Simulation summary

crystal & symmetry & functional & result & experiment \\
\hline
SrGeAs$_2$ & I$\bar{4}$2d & r2SCAN+rVV10 & mass per unit volume 4.89 g/cm^3; E$_{coh}$ per atom 3.70 eV per atom & - \\
OsZr & Pm$\bar{3}$m & PBE & mass per unit volume 13.22 g/cm^3; energy above the convex hull of competing phases -168 meV/atom; E$_{coh}$ per atom 7.85 eV per atom; D(E$_F$) 0.21 per eV per atom & - \\
PtSiSb & P2$_1$3 & r2SCAN & mass per unit volume 9.70 g/cm^3; energy above the convex hull of competing phases 134 meV/atom; E$_{coh}$ per atom 4.68 eV per atom; D(E$_F$) 0.52 per eV per atom & - \\
Sr2NbMoO6 & C2 & r2SCAN & mass per unit volume 5.88 g/cm^3; energy above the convex hull of competing phases 17 meV/atom; E$_{coh}$ per atom 6.17 eV per atom & - \\
LiHCO$_2$·H$_2$O & Amm2 & vdW-DF3-opt2 & mass per unit volume 1.49 g/cm^3; energy above the convex hull of competing phases 89 meV/atom & - \\
KRhF4 & Cmcm & r2SCAN & mass per unit volume 3.85 g/cm^3; energy above the convex hull of competing phases 31 meV/atom; E$_{coh}$ per atom 3.87 eV per atom & - \\
ZnCa$_2$Si$_2$O$_7$ & P$\bar{4}$2$_1$m & r2SCAN+rVV10 & mass per unit volume 3.46 g/cm^3; energy above the convex hull of competing phases 5 meV/atom; E$_{coh}$ per atom 6.01 eV per atom & density 3.357 g/cm³ (melilite, 298 K, X-ray density) \\
FeO & I4/mmm & r2SCAN+U & mass per unit volume 5.75 g/cm^3; energy above the convex hull of competing phases 28 meV/atom & FeO (wüstite, Fm-3m): density 5.7 g/cm³ \\
AgSbF$_6$ & R$\bar{3}$ & r2SCAN+rVV10 & mass per unit volume 5.56 g/cm^3; energy above the convex hull of competing phases 8 meV/atom; E$_{coh}$ per atom 3.65 eV per atom & AgSbF6 (KSbF6 type, cubic, Ia-3): density 4.75 g/cm³ (pycnometry) \\
K5Li5Sb2 & P-3m1 & r2SCAN & mass per unit volume 1.63 g/cm^3; energy above the convex hull of competing phases 37 meV/atom; E$_{coh}$ per atom 1.88 eV per atom; D(E$_F$) 0.31 per eV per atom & - \\
KB$_5$O$_9$H$_2$ & P2$_1$/c & r2SCAN+rVV10 & mass per unit volume 2.29 g/cm^3; energy above the convex hull of competing phases -2 meV/atom; E$_{coh}$ per atom 6.05 eV per atom & - \\
Cu$_2$Y$_2$I & P$\bar{6}$m2 & r2SCAN & mass per unit volume 5.88 g/cm^3; energy above the convex hull of competing phases 15 meV/atom; E$_{coh}$ per atom 4.07 eV per atom; D(E$_F$) 0.38 per eV per atom & - \\